We ran HSE on monoclinic ordered CdS<sub>0.5</sub>Se<sub>0.25</sub>Te<sub>0.25</sub> (C2, monoclinic) and found that its ΔE vs. P-4m2 order is -4.839 meV/atom.